Simulation summary

| crystal | space group | system | functional | remark | relative energy E_rel (reference: Cm ordering) [meV per atom] |
|---|---|---|---|---|---|
| ordered Na0.25Li0.75O | No. 1 | P1 order | LDA | doubtful: it includes the strain energy of another functional's geometry | -26.18 |